Calculated properties

HfSnS2Te2 (space group P3m1) (+2% uniaxial strain along [11-20]) was studied in rVV10, where its minimum optical phonon frequency ω_min at the Γ point (imaginary modes negative) equals 13.12 cm⁻¹.
orthorhombic LaAuZn₂Ga (space group Imm2, orthorhombic) was studied in DFT-r2SCAN, where its reflectance trough wavelength equals 400 nm and its reflectivity at the bottom of the spectral dip equals 35 %.
Within DFT-r2SCAN, orthorhombic Y₃Ni₆Zn₅ (space group Immm, orthorhombic) is found to have a reflectivity at 450 nm of 55 %, a reflectivity at 550 nm of 60 %, a reflectivity at 633 nm of 59 % and a reflectivity at 650 nm of 60 %.
monoclinic LaRhGeSi (space group P2₁/m, monoclinic) was studied in DFT-r2SCAN, where its ħω_p equals 2.70 eV, its v_F,rms equals 3.26 ×10⁵ m/s, its ρ_0λ product equals 25.2 ×10⁻¹⁶ Ω m², its smallest principal plasma frequency equals 2.63 eV, its largest intraband plasma frequency equals 2.77 eV and its product of resistivity and electron mean free path along the most favourable axis equals 23.8 ×10⁻¹⁶ Ω m².
Within DFT-HSE06, a vacancy of Ca next to interstitial F in CaF2 (space group Fm-3m) (remark: the host may rearrange around v_Ca–F_i(+2)) is found to have a net spin magnetic moment m_s at defect charge +2 of 1 μ_B.
Within r2SCAN with hybrid band edges, amorphous Lu0.6Zr0.4O1.03N0.44 on GaN (remark: a learned potential made the glass; this method failed a lab check: barrier for electrons) is found to have a conduction band offset (CBO, the insulator relative to the semiconductor) of 1.039 eV.
Within r2SCAN+rVV10 shifted to the HSE06 gap, SrIn2As2 (space group P2/m) is found to have a calculated blueshift of the absorption onset from the bandgap of 0.27 eV, a direct-transition absorption onset at α = 10 × 10⁴ cm⁻¹ of 2.07 eV, an optical absorption coefficient for vertical transitions at a wavelength of 589 nm of 11 per μm and a photovoltaic efficiency limit of a 0.5 μm film from direct optical transitions of 24.0 %.
monoclinic InGaBi (space group P2₁/m, monoclinic) was studied in r2SCAN+rVV10, where its Fermi-level DOS including spin-orbit effects equals 0.43 per eV per atom.
Mn6Al2O (space group P-3m1) was studied in LAK, where its net spin moment equals 2.4 μ_B/atom.
hexagonal Cs₂NaC₆N₉ (space group P6₃/m, hexagonal) was studied in r2SCAN shifted to the HSE06 gap, where its direct-transition absorption onset at α = 1 × 10⁴ cm⁻¹ equals 6.31 eV, its calculated blueshift of the absorption onset from the bandgap equals 0.58 eV, its direct-transition absorption onset at α = 10 × 10⁴ cm⁻¹ equals 6.56 eV, its optical absorption coefficient for vertical transitions at a wavelength of 589 nm equals 0.00 per μm and its photovoltaic efficiency limit of a 0.5 μm film from direct optical transitions equals 0.0 %.
Within DFT-r2SCAN, tetragonal Ni₂ZnGa (space group P4/mmm, tetragonal) is found to have an absorptive part of the interband relative permittivity at 0.5 eV of 27, an absorptive part of the interband relative permittivity at 0.75 eV of 8.9, an absorptive part of the interband relative permittivity at 1 eV of 7.9, an absorptive part of the interband relative permittivity at 1.25 eV of 9.7, an absorptive part of the interband relative permittivity at 1.5 eV of 12 and an absorptive part of the interband relative permittivity at 2 eV of 9.9.
Within r2SCAN+rVV10, the orthorhombic InVO₄(010)/tetragonal Ba₂ZrO₄(110) interface is found to have an interfacial work of separation of 1.88 J/m2, a shortest distance across the interface of 1.68 Å and an interface dipole (ID) of 1.41 eV.